First-principles data

| Formula | Symmetry | Functional | Result |
|---|---|---|---|
| Lu4Co2Sn5 | C2/m | HSEsol | conventional cell volume (Z = 2) 472.5 Å³; volume per atom 21.48 Å³ |
| Ru3In2B2 | Cmmm | r2SCAN+SOC | unit cell volume (Z = 2) 183.4 Å³; volume per atom 13.10 Å³ |
| ScInGaN3 | P2_1/m | PBE | conventional cell volume 137.7 Å³; number of atoms in the cell 12; volume per atom 11.47 Å³ |
| BaPt2P4 | Immm | HSE06 | cell volume V 275.9 Å³; number of formula units Z 2 |
| scandium aluminate | C2/m | PBEsol | unit-cell volume (Z = 4) 224.3 Å³ |
| rock-salt SnTe | Fm-3m | r2SCAN+rVV10 | unit cell volume 255.2 Å³; number of formula units Z 4 |
| RbCaAgSnO4 | P2_1/m | r²SCAN | cell volume 249.6 Å³; number of atoms in the cell 16 |
| ZrPdSi | Pnma | r²SCAN | volume of the conventional unit cell 196.9 Å³; number of atoms in the cell 12; volume per atom 16.41 Å³ |
| tin diselenide | I-42d | r2SCAN+rVV10 | volume of the unit cell (Z = 4) 365.6 Å³; volume per atom 30.47 Å³ |
| BeB2N2 | P3m1 | r²SCAN | unit cell volume 32.40 Å³; number of atoms in the cell 5 |
| MnCo2Zn | P4/mmm | r²SCAN | conventional cell volume (4 atoms) 46.32 Å³; volume per atom 11.58 Å³ |
| AlB2As3 | Cm | r²SCAN | unit cell volume (Z = 2) 199.5 Å³ |
| Co2NiBe5 | I4/mmm | r²SCAN | cell volume (Z = 2) 133.9 Å³ |
| Al2SSe2 | I4_1md | HSE06 | volume of the conventional unit cell (Z = 4) 547.9 Å³; volume per atom 27.40 Å³ |
| Ba3Pd3Zn3GaSi2 | Cm | r²SCAN | volume of the conventional unit cell (24 atoms) 571.8 Å³; volume per atom 23.83 Å³ |
| LaMgHfAs3 | P21/m | r²SCAN | unit-cell volume (Z = 2) 284.9 Å³ |
| Pb2ZnTcO6 | I4/m | MACE-MPA-0 (machine-learned potential) | unit cell volume 260.6 Å³; number of atoms in the cell 20 |
| CdMg3Se3Te | R3m | SevenNet-l3i5 (machine-learned potential) | conventional cell volume (hexagonal axes) 704.6 Å³; number of atoms in the cell 24; volume per atom 29.36 Å³ |
| TiPd6Ge6 | P6/mmm | PBEsol | volume of the conventional unit cell 205.5 Å³; number of formula units Z 1; volume per atom 15.81 Å³ |
| PbAmF7 | P21 | r²SCAN | unit cell volume 302.9 Å³; number of atoms in the cell 18 |
| potassium hexafluorotantalate | Fm-3m | PBE0 | unit-cell volume 768.0 Å³; number of formula units Z 4 |
| Pb4Si7C | P3m1 | HSE06 | volume of the conventional unit cell 293.3 Å³; number of formula units Z 1 |
| V3C | Pmmn | PET-OMAD-S (machine-learned potential) | unit cell volume 90.15 Å³; number of formula units Z 2 |
| Ag2CdSiSSe3 | Cm | r²SCAN | cell volume 396.3 Å³; number of atoms in the cell 16 |
| In4C3PH11F12 | Cm | r²SCAN | unit cell volume 712.4 Å³; number of formula units Z 2 |
| Mg4BC | P3m1 | PBEsol | unit cell volume 88.08 Å³; number of atoms in the cell 6 |
| Ni3AuC | Pm-3m | PBEsol | unit cell volume (Z = 1) 54.48 Å³; volume per atom 10.90 Å³ |
| Nb2TaMo6 | C2/m | r²SCAN | volume of the unit cell (Z = 2) 294.3 Å³; volume per atom 16.35 Å³ |
| LiRa2ReO6 | Fm-3m | r²SCAN | unit cell volume (Z = 4) 569.6 Å³ |
| Zn3Te2Se | Cc | r2SCAN+rVV10 | cell volume (24 atoms) 626.9 Å³ |
| CuC2NH2I | P-1 | r2SCAN+rVV10 | unit-cell volume 206.2 Å³; number of atoms in the cell 14; volume per atom 14.73 Å³ |
| Sc2Mg2AuHgZn2 | P-4m2 | r²SCAN | cell volume V (Z = 1) 147.4 Å³ |